Simulation summary

[r²SCAN] rhodium aluminum boride (Rh3Al2B2) (Cmmm, No. 65): magnetic moment = 0.0 μB/atom
[r²SCAN] YAu3In (Pmmn): abs. cross section per particle volume (small sphere in water, 400–700 nm) = 23 μm²/μm³, abs. cross section per particle volume (small sphere in water, 700–1350 nm) = 3.7 μm²/μm³
[rev-vdW-DF2] Bi4Te3S3 (Cm, No. 8): mean atomic volume = 31 Å^3/atom
[r²SCAN] holmium yttrium actinium oxide (HoYAc2O6) (P21/c, No. 14): density-of-states mass of conduction electrons = 0.36 m₀, N_c at room temperature = 5.5e+18 cm^-3, energy separation to the next conduction band = 0.23 eV, valence-band hole effective mass = 3.5 m₀, m_h* (DOS) = 6.9 m₀, effective density of states in the valence band at room temperature = 4.6e+20 cm^-3
[r²SCAN] a-Co0.6Fe0.29Nb0.11 (remark: a learned potential made the glass; some cells are partly ordered; this method failed its lab check): lattice component of the thermal conductivity at room temperature = 0.96 W/mK
[r²SCAN] yttrium magnesium neptunium oxide (YMgNpO6) (P-31c, No. 163): E_above_hull = 56 meV/atom, atomisation energy per atom = 6.10 eV atom⁻¹, mass per unit volume = 6.22 g/cc, heat of formation with spin-orbit effects included = -3.120 eV atom⁻¹
[r2SCAN+rVV10] mercury gallium sulfide (Hg5Ga2S8) (I-4m2, No. 119): mean atomic volume = 24 Å^3/atom
[LDA] cesium sodium cadmium antimonide (CsNaCd2Sb2) (P-3m1, No. 164), (11-20) facet, 12.1 Å film: VBM depth below vacuum = 3.8 eV
[PBEsol+DMFT at 600 K with a fixed double counting] LiSr4CuNi2N4 (Fmmm, No. 69): spectral weight on magnetic ions normalised to the total at the poorer edge of the DMFT energy gap, assigned 0 if there is no gap or a broad band sets it = 0.00 %
[r2SCAN+U] ZnVO(SeO3)2 (P21/c, No. 14) (remark: the magnetic order is undecided): magnetic moment = 0.0 μB/atom
[r²SCAN] Sc6Ru5Pd intermetallic (Immm, No. 71): imaginary part of the dielectric constant due to interband transitions at 3 eV = 13, imaginary part of the dielectric constant due to interband transitions at 5 eV = 13
[r²SCAN] Ta4GeSi (P4/mcc, No. 124): unscreened Drude plasma frequency ħω_p = 3.26 eV, lowest unscreened intraband plasma energy over electric-field directions = 3.00 eV, lowest plasmon energy ħω_pl = 20.86 eV, solar absorptivity of the opaque material = 45 %, visible transmittance T_vis at a film thickness of 10 nm = 20 %, width of the hyperbolic region = 0.00 eV